Simulation summary

[rVV10] C8H4P2 (P2_1/c) (remark: doubtful: it relaxed to a cell whose proportions differ from the given one's by over 8%): unit-cell volume (Z = 2) = 389.7 Å³
[r2SCAN+U] Rb2YTiCl6 (P-3m1): unit-cell volume (10 atoms) = 288.5 Å³
[EAM (force field)] TiTaMo3 (Fmm2): unit-cell volume (Z = 4) = 327.5 Å³
[SevenNet-0 (machine-learned potential)] SrV2MoO8 (C2/m): unit-cell volume (24 atoms) = 379.9 Å³, volume per atom = 15.83 Å³
[rigid-ion Morse (force field)] strontium aluminate (P2_1/m): unit-cell volume = 155.1 Å³, number of formula units Z = 2
[HSE06 hybrid DFT] Al2ZrSn4O13 (P2/m): unit-cell volume = 938.4 Å³, number of formula units Z = 4
[PET-MAD-S 1.6 (machine-learned potential)] MgInGaTe2S2 (P1): unit-cell volume = 200.8 Å³, number of formula units Z = 1
[MACE-MPA-0 (machine-learned potential)] WAs (I4_1md): unit-cell volume = 128.2 Å³, number of formula units Z = 4
[r2SCAN meta-GGA] Cu2BeSiSe4 (I-42m): unit-cell volume = 315.4 Å³, number of formula units Z = 2
[GFN1-xTB (tight binding)] InGa2P3 (P3m1): unit-cell volume (6 atoms) = 140.7 Å³
[PBE+D3] Ga2AsSb (P3m1): unit-cell volume (4 atoms) = 104.9 Å³
[DFT (PBEsol)] MgSc3N (Pm-3m): unit-cell volume (Z = 1) = 89.84 Å³